Simulation summary

C9H4MnN2O4 (space group P21/c), (10-2) surface, ending in OH over H
functional: r2SCAN+rVV10
outer atoms move out from slab middle (O): 0.01 Å
outer atoms move out from slab middle (H): -0.01 Å